According to rev-vdW-DF2, SiS2-type BeBr2 has a conventional cell volume (Z = 4) of 315.6 Å³. At the r2SCAN level, U6Co6Ni3B4 (space group P6/mmm) shows a cell volume V of 246.0 Å³, a number of formula units Z of 1 and a volume per atom of 12.95 Å³. At the r2SCAN level, Ta2Nb4C3P3 (space group C2/c) shows a unit cell volume (Z = 4) of 652.8 Å³. According to r2SCAN+rVV10, tetragonal GaAl3As4 (space group P-4m2) has a volume of the conventional unit cell of 181.4 Å³ and a number of formula units Z of 1. According to PET-OMat-S (machine-learned potential), orthorhombic Tl3GaAlSb5 (space group Imm2) has a cell volume (Z = 2) of 705.3 Å³. At the PBEsol level, hexagonal InGaO3 shows a conventional cell volume of 115.8 Å³ and a number of atoms in the cell of 10. According to LDA, cubic TiTaRu2 (space group Fm-3m) has a unit-cell volume (16 atoms) of 231.9 Å³. At the PBEsol level, VPtGa (space group P63/mmc) (remark: not the ground state; doubtful) shows a unit cell volume (6 atoms) of 84.70 Å³. At the PBEsol level, tetragonal Mo5GeSi4 (space group P4/mmm) shows a volume of the unit cell (10 atoms) of 139.9 Å³. At the LDA level, hexagonal AgTlS (space group P-6m2) shows a conventional cell volume (Z = 1) of 66.35 Å³ and a volume per atom of 22.12 Å³. At the rev-vdW-DF2 level, tetragonal GeTe2 (space group I-42d) shows a unit-cell volume (12 atoms) of 394.2 Å³. According to optB88-vdW, ReB2-type RuB2 has a conventional cell volume (Z = 2) of 54.87 Å³. At the PET-MAD-S 1.6 (machine-learned potential) level, tetragonal K2AlF5 (space group P4/mmm) shows a conventional cell volume (8 atoms) of 128.2 Å³. At the r2SCAN+rVV10 level, monoclinic La4SnAs2Se (space group P2/m) shows a cell volume V (8 atoms) of 244.8 Å³. According to MACE-MPA-0 (machine-learned potential), hexagonal HoNi3B2 (space group P6/mmm) (remark: not the ground state) has a volume of the conventional unit cell of 66.58 Å³ and a number of atoms in the cell of 6. According to HSE06, rhombohedral GaAlN2 (space group R-3m) has a cell volume (hexagonal axes, 12 atoms) of 105.4 Å³. According to SevenNet-0 (machine-learned potential), hexagonal MoRu (space group P-6m2) has a volume of the conventional unit cell of 29.85 Å³ and a number of formula units Z of 1. At the PBE level, monoclinic Al8C3Si3 (space group Cm) shows a conventional cell volume of 446.2 Å³ and a number of formula units Z of 2. According to PBE, rhombohedral Hf3Mn8Al (space group R3m) has a cell volume V (hexagonal axes) of 489.6 Å³, a number of atoms in the cell of 36 and a volume per atom of 13.60 Å³. At the PBEsol level, hexagonal CoAg (space group P-6m2) shows a cell volume V of 27.62 Å³ and a number of atoms in the cell of 2. According to r2SCAN+rVV10, orthorhombic Pb3ZrO5 (space group Pca2_1) has a unit cell volume (36 atoms) of 632.2 Å³. According to r2SCAN, trigonal ZrTa2C3 (space group P-3m1) has a unit cell volume (6 atoms) of 70.08 Å³. According to SevenNet-l3i5 (machine-learned potential), tetragonal Pd5Al7 (space group I4mm) has a unit cell volume of 413.4 Å³, a number of formula units Z of 2 and a volume per atom of 17.23 Å³. According to r2SCAN, B2 CoSi has a volume of the unit cell of 21.10 Å³ and a number of formula units Z of 1. According to PET-MAD-S 1.6 (machine-learned potential), trigonal HfNb2Mo3N6 (space group P3m1) has a conventional cell volume of 127.2 Å³ and a number of formula units Z of 1. According to r2SCAN, hexagonal ScRhIn (space group P-62m) has a cell volume (9 atoms) of 167.2 Å³ and a volume per atom of 18.58 Å³. According to SevenNet-l3i5 (machine-learned potential), orthorhombic Mn4Pt2CuAu (space group C222) has a unit-cell volume (Z = 2) of 231.8 Å³. At the PET-OMAD-S (machine-learned potential) level, rhombohedral Ga2NP (space group R-3m) shows a conventional cell volume (hexagonal axes) of 153.9 Å³, a number of formula units Z of 3 and a volume per atom of 12.82 Å³. According to mBEEF, tetragonal Lu2SiO5 (space group I4_1/amd) has a cell volume V of 447.5 Å³, a number of formula units Z of 4 and a volume per atom of 13.98 Å³. At the r2SCAN+U level, CrTa3(PO4)6 (space group R3) shows a unit cell volume (hexagonal axes) of 1424 Å³, a number of formula units Z of 3 and a volume per atom of 13.96 Å³. According to rMS-RPBEl, orthorhombic Hf4C3O (space group Cmmm) has a volume of the conventional unit cell of 196.4 Å³ and a number of formula units Z of 2. At the r2SCAN level, Sc2Hf3N4 (space group P-3m1) shows a conventional cell volume (9 atoms) of 117.1 Å³.